Calculated properties

DFT-PBEsol run on cadmium zinc sulfide Cd2ZnS3 [Pmn2_1, no. 31], Zn_{Cd}^{×} defect (site 2 of 2), 24-atom supercell, referenced to the pure elements finished: formation energy = -0.27 eV
DFT-r2SCAN run on MgCu2 intermetallic [P6_3/mmc, no. 194], V_{Mg}^{×} defect, Mg-rich chemical potentials finished: formation energy = 1.76 eV
DFT-r2SCAN run on terbium ruthenium boride Tb2RuB6 [Pbam, no. 55], V_{B}^{×} defect, Wyck. 4h, x/a = 0.11, y/b = 0.97, z/c = 0.5, B-rich chemical potentials finished: formation energy = 2.49 eV
r2SCAN+D3(BJ)-ATM+SOC run on Au5Cu7 intermetallic [C2/m, no. 12], V_{Au}^{×} defect (next to 5 Au and 7 Cu), copper-rich, 36 atoms/cell (remark: doubtful: it includes the strain energy of another functional's geometry) finished: formation energy = 1.14 eV
r2SCAN+D3(BJ)-ATM run on yttrium scandium indium nitride YScIn2N4 [I4/mmm, no. 139], F_{i}^{×} defect, 32-atom supercell, referenced to the pure elements finished: formation energy = -0.29 eV
DFT-PBEsol run on PdSn2 intermetallic [Fm-3m, no. 225], Pd_{Sn}^{×} defect, tin-rich, 24 atoms/cell finished: formation energy = 1.57 eV
r2SCAN+rVV10 run on molybdenum vanadium telluride Mo3VTe8 [P-6m2, no. 187], Vac_{Te}^{×} defect (site 3 of 4), 36-atom supercell, referenced to the pure elements finished: formation energy = 2.07 eV
DFT-r2SCAN run on Mg2Au4Sn intermetallic [C2/m, no. 12], Mg_{Sn}^{×} defect, 42-atom supercell, referenced to the pure elements finished: formation energy = -1.32 eV
DFT-r2SCAN run on Hf4Sn2CN [P-3m1, no. 164], V_{N}^{×} defect, N-rich chemical potentials finished: formation energy = 3.41 eV
optPBE-vdW run on Mn2Fe2Co2GaAl [P-4m2, no. 115], V_{Co}^{×} defect, 32-atom supercell, referenced to the pure elements (remark: doubtful: it includes the strain energy of another functional's geometry) finished: formation energy = 0.94 eV
DFT-r2SCAN run on Nb2CP [P6_3/mmc, no. 194], V_{C}^{×} defect, C-rich chemical potentials finished: formation energy = 1.25 eV
WC run on tavorite LiFeSO4F [P-1, no. 2], V_{Fe}^{×} defect (site 1 of 2), 32-atom supercell, referenced to the pure elements (remark: doubtful: it includes the strain energy of another functional's geometry) finished: formation energy = 0.16 eV
MACE-MPA-0 (machine-learned potential) run on AlSbSe4 [C2/m, no. 12], Sb_{Se}^{×} defect (next to 1 Al and 2 Sb), 36-atom supercell, referenced to the pure elements (remark: doubtful: it includes the strain energy of another functional's geometry) finished: formation energy = -0.53 eV
DFT-r2SCAN run on lanthanum molybdenum nitride La2MoN3 [Immm, no. 71], V_{N}^{×} defect, N-rich chemical potentials finished: formation energy = 2.12 eV
DFT-HSE06 run on calcium scandium hafnium arsenide Ca3Sc2HfAs6 [C2/m, no. 12], V_{Sc}^{×} defect, 36-atom supercell, referenced to the pure elements (remark: doubtful: it includes the strain energy of another functional's geometry) finished: formation energy = 4.08 eV
DFT-r2SCAN run on β-lutetium pyrosilicate, V_{Lu}^{×} defect, Lu-rich chemical potentials finished: formation energy = 15.61 eV
DFT-PBEsol run on Ta2NbWCo8 intermetallic [P3m1, no. 156], W_{Ta}^{×} defect (next to 12 Co, 3 Ta and 1 W), 36-atom supercell, referenced to the pure elements finished: formation energy = 0.61 eV
rVV10 run on TiPt4S10 [P-3m1], neutral S vacancy (site 4 of 5), 45-atom cell, from the pure elements finished: formation energy = 1.83 eV
DFT-r2SCAN run on α-lanthanum disulfide, V_{La}^{×} defect, La-rich chemical potentials finished: formation energy = 8.67 eV
DFT-r2SCAN run on potassium platinum hydride K3PtH5 [P4/mbm, no. 127], V_{H}^{×} defect, H-rich growth, Wyckoff site 2b at x = 0, y = 0, z = 0.5 finished: formation energy = 1.14 eV
DFT (LDA) run on Ba2HfS4 [P21/m], neutral Hf-on-Ba antisite (6-fold site), 28-atom cell, from the pure elements (remark: doubtful: it includes the strain energy of another functional's geometry) finished: formation energy = 4.21 eV
r2SCAN+rVV10 run on MoIr2Al8 intermetallic [Immm, no. 71], V_{Mo}^{×} defect, 44-atom supercell, referenced to the pure elements finished: formation energy = 1.24 eV
r2SCAN+rVV10 run on CrIr3 intermetallic [Pmmn, no. 59], V_{Ir}^{×} defect (site 2 of 2), chromium-rich, 32 atoms/cell finished: formation energy = 2.49 eV
r2SCAN+rVV10 run on bismuth indium selenide BiInSe3 [R3m, no. 160], V_{Bi}^{×} defect, Bi-rich chemical potentials finished: formation energy = 2.75 eV
DFT-HSE06 run on Ba3Al2Sn3 intermetallic [P2_1/m, no. 11], V_{Sn}^{×} defect (3-fold site), 32-atom supercell, referenced to the pure elements (remark: doubtful: it includes the strain energy of another functional's geometry) finished: formation energy = 1.77 eV
DFT-PBEsol run on NaBaHgBi intermetallic [F-43m, no. 216], V_{Ba}^{×} defect, 32-atom supercell, referenced to the pure elements finished: formation energy = 3.01 eV
DFT-r2SCAN run on InGaN2 [P3m1], neutral Ga vacancy, Ga-rich finished: formation energy = 5.56 eV
DFT-r2SCAN run on hafnium zirconium oxide Hf7ZrO16 [I-4m2, no. 119], V_{O}^{×} defect, O-rich chemical potentials, position 8i, (x, y, z) = (0.25, 0, 0.4) finished: formation energy = 6.36 eV
DFT-PBEsol run on Mg3Y4Ir intermetallic [P4/mmm, no. 123], V_{Y}^{×} defect (14-fold site), 32-atom supercell, referenced to the pure elements finished: formation energy = 1.65 eV
r2SCAN+rVV10 run on Ba2AlSe3 [C2/m], neutral Se vacancy, Se-rich finished: formation energy = 4.07 eV
DFT-PBEsol run on Sb2AsS2, S_{Sb}^{×} defect (3-fold site) in a sheet, 30-atom supercell, referenced to the pure elements finished: formation energy = 1.02 eV
DFT-r2SCAN run on barium niobium oxide Ba4Nb14O23 [Cmmm, no. 65], V_{Nb}^{×} defect, Nb-rich chemical potentials, position 4j, (x, y, z) = (0, 0.1, 0.5) finished: formation energy = 2.37 eV